Computed values

| formula | space group | case | method | result |
|---|---|---|---|---|
| cubic U₃Ni₃Sn₄ | I4̄3d, #220 | - | DFT (r2SCAN) | R at λ = 450 nm 44 %; R at λ = 550 nm 46 %; R at λ = 633 nm 50 %; R at λ = 650 nm 50 % |
| orthorhombic Ru₂CuAl₃ | Cmmm, #65 | at 2.5 gigapascals | DFT (PBEsol) | electronic DOS in a window of about ±0.2 eV centered on the Fermi energy 0.312 states/eV per atom |